Computed values

DFT (PBEsol) predicts that monoclinic In4Sb3Bi in Cm, #8 has a unit cell volume of 1134 Å³, a number of formula units Z of 4 and a volume per atom of 35.44 Å³.

DFT (PBEsol) predicts that Mn2P in I4/mcm has a unit cell volume (12 atoms) of 127.6 Å³.

DFT (PBE) predicts that LiBaN in P63/mmc has a unit cell volume (6 atoms) of 103.9 Å³.

DFT (PBE) predicts that CrSnF4 in R3 has a volume of the conventional unit cell (hexagonal axes) of 921.8 Å³ and a number of formula units Z of 9.

DFT (PBE) predicts that trigonal Ti2MoN3 in P-3m1, #164 has a unit cell volume of 58.55 Å³ and a number of formula units Z of 1.

r2SCAN+SOC gives monoclinic NbMo2Pt2Si6 in Cm, #8 a unit cell volume (22 atoms) of 317.3 Å³.

r2SCAN meta-GGA gives rhombohedral Zr2Ta2C3 in R-3m, #166 a unit cell volume (hexagonal axes, Z = 3) of 281.2 Å³.

r2SCAN meta-GGA gives orthorhombic Nb3ZrO8 in Cmmm, #65 a volume of the unit cell of 250.5 Å³ and a number of atoms in the cell of 24.

r2SCAN meta-GGA gives Mn3AsN in P-4m2 a volume of the conventional unit cell of 69.15 Å³, a number of atoms in the cell of 5 and a volume per atom of 13.83 Å³.

rev-vdW-DF2 predicts that hexagonal Ga3B3N4Sb2 in P-6m2, #187 has a unit-cell volume of 208.0 Å³ and a number of formula units Z of 1.

r2SCAN meta-GGA predicts that tetragonal YbOCl (ytterbium oxychloride) in P4/nmm, #129 has a cell volume V of 104.0 Å³, a number of formula units Z of 2 and a volume per atom of 17.34 Å³.

PET-MAD-S 1.6 (machine-learned potential) gives Hf2AgCu in P4mm a unit cell volume (Z = 1) of 72.19 Å³ and a volume per atom of 18.05 Å³.